DFT results

BiIn₂TiTe₆ (No. 8) / r²SCAN+D3(BJ) / conventional cell volume: 625.3 Å³ / number of atoms in the cell: 20
Sc₄PtNi₂Al (No. 166) / SG4 / unit-cell volume (hexagonal axes, 24 atoms): 405.7 Å³
Zr₂TiMo₃N₆ (No. 149) / DFT (PBEsol) / unit cell volume (12 atoms): 125.2 Å³
TiMoN (No. 119) / MACE-MPA-0 (machine-learned potential) / volume of the conventional unit cell (12 atoms): 146.4 Å³
TaV₃O₈ (No. 65) / DFT (PBEsol) / unit cell volume (24 atoms): 245.4 Å³
L12 Pt₃Cd / MACE-MPA-0 (machine-learned potential) / volume of the conventional unit cell (4 atoms): 65.89 Å³ / volume per atom: 16.47 Å³
NaB₂CN (No. 51) / r2SCAN meta-GGA / cell volume V (10 atoms): 104.8 Å³ / volume per atom: 10.48 Å³
copper(I) bromide-IV (No. 129) / r²SCAN+rVV10 / cell volume V (Z = 2): 85.36 Å³
Ca₃Mg₂Cu₂P₄ (No. 164) / DFT (PBEsol) / unit cell volume (11 atoms): 211.5 Å³
LiTiPt₂ (No. 225) / PET-OMAD-S (machine-learned potential) / volume of the conventional unit cell (Z = 4): 224.2 Å³ / volume per atom: 14.01 Å³
NaAgCl₂ (No. 123) / vdW-DF / unit cell volume (4 atoms): 96.17 Å³
HgZnSn₂Sb₄ (No. 5) / r2SCAN meta-GGA / cell volume V: 531.8 Å³ / number of formula units Z: 2
ZrRh₂Si₂ (No. 139) / r2SCAN meta-GGA / unit cell volume: 152.1 Å³ / number of atoms in the cell: 10
V₃Rh₅ (No. 65) / r2SCAN meta-GGA / unit cell volume (Z = 2): 216.3 Å³
Sb₃Se₄ (No. 166) / r²SCAN+D4 / volume of the unit cell (hexagonal axes, Z = 3): 571.8 Å³ / volume per atom: 27.23 Å³
CoPt (No. 160) / PET-OMat-S (machine-learned potential) / unit-cell volume (hexagonal axes): 326.0 Å³ / number of formula units Z: 12
SrP₈N₁₄ (No. 63) / r2SCAN meta-GGA / conventional cell volume: 1080 Å³ / number of formula units Z: 4
Cd₂ZnSSe₂ (No. 156) / Stillinger-Weber (force field) / cell volume (Z = 2): 299.5 Å³ / volume per atom: 24.96 Å³
Na₂Sn₂O₃ (No. 199) / r2SCAN meta-GGA / cell volume V: 462.3 Å³ / number of formula units Z: 4
IrGeP (No. 31) / r²SCAN0 / volume of the conventional unit cell: 93.54 Å³ / number of formula units Z: 2 / volume per atom: 15.59 Å³
Hf₄NbC₄ (No. 87) / r2SCAN meta-GGA / unit cell volume: 243.9 Å³ / number of atoms in the cell: 18
RuPtO4 (Cmmm) / SevenNet-l3i5 (machine-learned potential) / cell volume (12 atoms): 134.1 Å³
Mg₃B₂N₄ (No. 68) / r2SCAN meta-GGA / unit cell volume: 517.7 Å³ / number of formula units Z: 4 / volume per atom: 14.38 Å³
Pt₄Cu₃Al (No. 139) / PET-OMAD-S (machine-learned potential) / unit cell volume (Z = 2): 214.4 Å³
Mg3YLu2Ir2Au (Amm2) / r2SCAN meta-GGA / volume of the unit cell (18 atoms): 367.5 Å³
TaWSi₄ (No. 123) / r2SCAN meta-GGA / volume of the conventional unit cell: 83.52 Å³ / number of formula units Z: 1
TiHf₂NbSi₄ (No. 47) / MACE-MPA-0 (machine-learned potential) / cell volume (Z = 1): 131.9 Å³
pyrite-type nickel diselenide / rev-vdW-DF2 / unit-cell volume: 206.2 Å³ / number of atoms in the cell: 12 / volume per atom: 17.18 Å³
HfZrAl2N4 (R3m) / r2SCAN meta-GGA / volume of the unit cell (hexagonal axes, 24 atoms): 243.8 Å³
Mo₂Al (No. 63) / r²SCAN+D3(BJ) / unit cell volume: 182.0 Å³ / number of formula units Z: 4
ZrMo₂N₄ (No. 60) / r2SCAN meta-GGA / cell volume: 316.4 Å³ / number of formula units Z: 4
V₂CuRuNi₂Ga₂ (No. 21) / r2SCAN meta-GGA / unit cell volume: 199.8 Å³ / number of formula units Z: 2